DFT results

Calculations on rock-salt scandium monosulfide in Fm-3m, no. 225 (at a pressure of 8 GPa) with LDA (remark: without LO-TO splitting) yield a highest phonon wavenumber at q = 0 (without LO–TO splitting) of 381 cm-1.

With r2SCAN+rVV10, we obtain for BeCdSi2As4 in Pc, no. 7 a D_calc of 4.68 g/cm^3, a formation energy ΔEcp relative to the most competing phases of 34 meV atom⁻¹ and a cohesive energy of 3.59 eV per atom.

Calculations on a 2D sheet of PtSeTe (bilayer, parallel stacking, Te over Se) with PBE+D3(BJ) yield an interlayer binding energy of the bilayer of 0.308 J/m^2.

Calculations on GdScIr4 in F-43m with r2SCAN yield a D_calc of 15.49 g/cm^3, a cohesive energy of 6.89 eV per atom and a total density of states (TDOS) at EF of 0.50 per eV per atom.

With r2SCAN, we obtain for KCoS2 in C2/c, no. 15 a D_calc of 2.80 g/cm^3 and a cohesive energy of 3.69 eV per atom.

With SevenNet-0 (machine-learned potential), we obtain for Pt2Pd2Al3Zn in Fmm2 (remark: doubtful) a mean atomic volume of 14.8 A^3/atom.

Calculations on BaMgMnBi2 in P-3m1, no. 164 with r2SCAN yield a D_calc of 6.33 g/cm^3, a formation energy ΔEcp relative to the most competing phases of 28 meV atom⁻¹ and a cohesive energy of 2.95 eV per atom.

As measured, LuIr (Pm-3m) has a formation enthalpy of -171 kJ/mol (298 K, high temperature calorimetry). Calculations on B2 LuIr with LDA yield a formation energy from the elements of -0.89 eV per atom.

With PET-MAD-S 1.6+D3(BJ) (machine-learned potential), we obtain for a sheet of TiPt2S2Se4 in Cm (2 layers) a cleavage energy of 0.47 J/m^2.

With PBEsol, we obtain for SrCdGe in P-6m2, no. 187 a room-temperature resistivity of 83.8 μΩ-cm.

With r2SCAN+rVV10, we obtain for WO3 (tungsten trioxide) in C2, no. 5 a net magnetization of 0.00 Bohr magnetons per atom.

With PBE, we obtain for L10 AuCu(110) surface in P4/mmm, no. 123 (thickness t = 6.2 Å) a mean nearest-neighbour distance of 2.690 Å, a distance between the top and bottom atomic planes of the slab of 4.106 Å and a shortest interatomic contact of 2.660 Å.

Calculations on Tl2SiF6 (thallium hexafluorosilicate) in Fm-3m, no. 225 (lattice fixed to that of K2SiF6) with HSE06@PBE yield a calculated Eg of 5.73 eV.

Calculations on NbRu2Be in Fm-3m, no. 225 with PBEsol with the coupling to phonons yield a Sommerfeld coefficient of 9.11 mJ/(mol K²).

In experiments on unstrained In (I4/mmm), the electron–phonon coupling constant is 0.8. Calculations on In (indium) in I4/mmm, no. 139 (uniaxial strain ∥ [100]: +3%) with PBEsol (remark: doubtful) yield an electron-phonon mass enhancement parameter λ of 0.983 and an electronic MFP λe (T = 300 K) of 8.821 nm.

Calculations on Mn3ScCr2O9 in P6_3cm, no. 185 with r2SCAN yield a mean atomic volume of 10.3 A^3/atom.